| Formula | Space group | System | Method | Remark | Result |
|---|---|---|---|---|---|
| GaScN2 | No. 156 | in the GaAlN2 lattice | PBEsol | - | calculated bandgap energy 2.90 eV |
| In2FBr | No. 123 | - | LDA | - | ΔHf -1.09 eV atom⁻¹ |
| Mg2TeSe | No. 8 | - | vdW-DF-C09 | doubtful: it includes the strain energy of another functional's geometry | ΔHf -1.04 eV atom⁻¹ |
| CoZnGe | No. 64 | - | r2SCAN | - | total magnetic moment per atom 0.00 Bohr magnetons per atom |